With r²SCAN+D3(BJ), we obtain for W$_{3}$MoSe$_{3}$S$_{3}$Te$_{2}$ [Pm] a unit cell volume (12 atoms) of 250.1 Å³.
Calculations on Hf$_{3}$Nb$_{2}$WN$_{6}$ [Cmmm] with DFT-PBEsol yield a unit cell volume (Z = 2) of 259.4 Å³ and a volume per atom of 10.81 Å³.
Calculations on strontium diiodide [R$\bar{3}$m] with DFT (LDA) yield a unit cell volume (hexagonal axes, Z = 3) of 379.2 Å³ and a volume per atom of 42.13 Å³.
Calculations on Pb$_{4}$HgSeTe$_{4}$ [I4mm] with DFT (r2SCAN) yield a unit cell volume (Z = 2) of 657.5 Å³.
Calculations on LiMnPdSn [F$\bar{4}$3m] with DFT-PBE yield a unit cell volume (16 atoms) of 257.8 Å³.
Calculations on HfNb$_{2}$O$_{5}$ [P$\bar{1}$] with DFT (r2SCAN) yield a unit cell volume (64 atoms) of 897.9 Å³.
Calculations on Ba$_{6}$In$_{2}$ON [Fm$\bar{3}$m] with SCAN yield a unit cell volume (Z = 4) of 1348 Å³.
Calculations on Si$_{2}$SeS$_{3}$ [P$\bar{3}$m1] with DFT (LDA) yield a unit cell volume of 220.5 Å³, a number of atoms in the cell of 12 and a volume per atom of 18.38 Å³.
With r²SCAN+rVV10, we obtain for vanadium(IV) selenide [Pnnm] a unit cell volume of 120.6 Å³, a number of formula units Z of 2 and a volume per atom of 20.10 Å³.
Calculations on WRe$_{3}$C$_{4}$ [P$\bar{6}$m2] with DFT (r2SCAN) yield a unit cell volume of 80.56 Å³ and a number of atoms in the cell of 8.
With DFT (r2SCAN), we obtain for WMoRuPt [Ama2] a unit cell volume of 242.3 Å³ and a number of formula units Z of 4.
With DFT (LDA), we obtain for C$_{5}$H$_{4}$P$_{2}$O$_{3}$Te$_{2}$ [P$\bar{1}$] a unit cell volume of 441.3 Å³, a number of formula units Z of 2 and a volume per atom of 13.79 Å³.
With SevenNet-0 (machine-learned potential), we obtain for AuMgPt$_{4}$ [P$\bar{6}$] a unit cell volume (Z = 1) of 96.81 Å³.
Calculations on Mn$_{4}$BC [I422] with MS-B86bl yield a unit cell volume (12 atoms) of 100.7 Å³.
Calculations on In$_{3}$Te [Imma] with r²SCAN+rVV10 yield a unit cell volume (16 atoms) of 454.2 Å³.
Calculations on caesium selenite [P$\bar{3}$m1] with r²SCAN+rVV10 yield a unit cell volume of 291.1 Å³ and a number of atoms in the cell of 12.
With DFT (r2SCAN), we obtain for Na2CuSnCl6 [R3] a unit cell volume (hexagonal axes) of 716.1 Å³ and a number of atoms in the cell of 30.
Calculations on berthierite (FeSb$_{2}$S$_{4}$) with DFT (LDA) yield a unit cell volume (Z = 4) of 525.9 Å³.
With MACE-MPA-0 (machine-learned potential), we obtain for MnMoGe2 [P21] a unit cell volume (Z = 2) of 118.9 Å³ and a volume per atom of 14.86 Å³.
With DFT (LDA), we obtain for YNi2GeP [I4mm] a unit cell volume of 142.5 Å³, a number of atoms in the cell of 10 and a volume per atom of 14.25 Å³.
Calculations on arsenious oxide [Pnma] with r²SCAN+D3(BJ) yield a unit cell volume of 280.9 Å³, a number of formula units Z of 4 and a volume per atom of 14.04 Å³.
Calculations on C$_{12}$H$_{8}$N$_{2}$NaO$_{8}$P [P$\bar{1}$] with r²SCAN+rVV10 yield a unit cell volume (64 atoms) of 647.0 Å³.
With MACE-MPA-0 (machine-learned potential), we obtain for Ag [Fm-3m] a unit cell volume (4 atoms) of 72.07 Å³ and a volume per atom of 18.02 Å³.
Calculations on Al$_{6}$As$_{5}$Sb [C222] with DFT-PBEsol yield a unit cell volume of 573.7 Å³ and a number of atoms in the cell of 24.
With PET-OMAD-S+D3(BJ) (machine-learned potential), we obtain for InAlPBi [Pm] a unit cell volume (8 atoms) of 217.9 Å³.
Calculations on C$_{7}$H$_{6}$S$_{5}$ [P$\bar{1}$] with r²SCAN+rVV10 yield a unit cell volume (Z = 2) of 474.1 Å³ and a volume per atom of 13.17 Å³.
With PET-OMAD-S (machine-learned potential), we obtain for GaAlP$_{2}$ [Pmm2] a unit cell volume of 243.5 Å³ and a number of formula units Z of 3.
With PET-OMat-S (machine-learned potential), we obtain for TiRuCoGe [F$\bar{4}$3m] a unit cell volume of 214.9 Å³ and a number of formula units Z of 4.
With DFT-PBEsol, we obtain for Ti$_{3}$Nb$_{3}$C$_{4}$ [P$\bar{3}$m1] a unit cell volume (Z = 1) of 125.1 Å³.
With hybrid DFT (HSE06), we obtain for CaFeMnGe$_{2}$ [I$\bar{4}$m2] a unit cell volume of 191.5 Å³, a number of formula units Z of 2 and a volume per atom of 19.15 Å³.
With MACE-MPA-0 (machine-learned potential), we obtain for NaBiSe$_{2}$ [R$\bar{3}$m] a unit cell volume (hexagonal axes, 12 atoms) of 332.3 Å³.
With DFT (r2SCAN), we obtain for EuSc3S6 [P2_1/m, #11] a unit cell volume (Z = 2) of 415.6 Å³ and a volume per atom of 20.78 Å³.